## Cr1 Pd12 Sn3 (#123)
GGA-PBEsol results
conventional cell volume (Z = 1): 245.0 Å³
volume per atom: 15.31 Å³

## Ag2 Bi4 La2 Pd1 (#123)
r²SCAN+rVV10 results
conventional cell volume (Z = 1): 245.8 Å³
volume per atom: 27.31 Å³

## Co3NiSi4 (R3)
GFN1-xTB (tight binding) results
conventional cell volume (hexagonal axes): 280.5 Å³
number of formula units Z: 3
volume per atom: 11.69 Å³

## Mg2 S2 Se3 Zn3 (#160)
GGA-PBEsol results
conventional cell volume (hexagonal axes, 30 atoms): 673.1 Å³

## Ag1 As1 Ba1 Te3 (#11)
GGA-PBEsol results
conventional cell volume: 357.9 Å³
number of atoms in the cell: 12

## BaLaCuSe3 (Cmcm)
r²SCAN+rVV10 results
conventional cell volume (24 atoms): 661.0 Å³

## Cu1 Ga2 Li1 S4 (#121)
r2SCAN meta-GGA results
conventional cell volume (16 atoms): 304.6 Å³

## F3 Mn1 (#15)
r²SCAN+U+rVV10 results
conventional cell volume (16 atoms): 192.2 Å³

## As4 Fe1 (#12)
GGA-PBEsol results
conventional cell volume: 177.7 Å³
number of atoms in the cell: 10

## GeBiTe2Se (C2)
PET-OMat-S+D3(BJ) (machine-learned potential) results
conventional cell volume: 616.3 Å³
number of atoms in the cell: 20
volume per atom: 30.82 Å³

## As1 Ge4 Te4 (#8)
rev-vdW-DF2 results
conventional cell volume (Z = 4): 967.3 Å³
volume per atom: 26.87 Å³

## CoPd2NiGe8 (C2)
GGA-PBEsol results
conventional cell volume: 377.6 Å³
number of atoms in the cell: 24

## B1 PbSe
GFN1-xTB (tight binding) results
conventional cell volume: 208.3 Å³
number of formula units Z: 4
volume per atom: 26.04 Å³

## As2 Au2 Pd3 Sn1 (#8)
GGA-PBEsol results
conventional cell volume (Z = 2): 278.8 Å³

## Br1 I1 K1 Rb1 (#123)
PET-OMAD-S (machine-learned potential) results
conventional cell volume: 167.8 Å³
number of formula units Z: 1

## Ti3WAl4 (C2/m)
PET-OMAD-S (machine-learned potential) results
conventional cell volume: 246.9 Å³
number of atoms in the cell: 16
volume per atom: 15.43 Å³

## Sc3Tl (Pm-3m)
SevenNet-l3i5 (machine-learned potential) results
conventional cell volume (Z = 1): 92.64 Å³

## C1 Nb2 Si1 (#166)
revPBE results
conventional cell volume (hexagonal axes, 12 atoms): 174.7 Å³

## Be4 S1 Se3 (#215)
GGA-PBEsol results
conventional cell volume: 129.6 Å³
number of formula units Z: 1

## Be1 Cu8 Lu7 Pt16 (#44)
r2SCAN meta-GGA results
conventional cell volume: 1004 Å³
number of formula units Z: 2

## Ag2TiS3 (Cmc21)
SevenNet-0 (machine-learned potential) results
conventional cell volume (Z = 4): 550.2 Å³

## Ca1 Mn1 O2 (#12)
PET-OMat-S (machine-learned potential) results
conventional cell volume (Z = 2): 101.4 Å³

## Cu2 P2 U1 (#164)
r2SCAN meta-GGA results
conventional cell volume (5 atoms): 84.35 Å³

## Co2 Pt1 (#164)
r2SCAN meta-GGA results
conventional cell volume (Z = 1): 37.72 Å³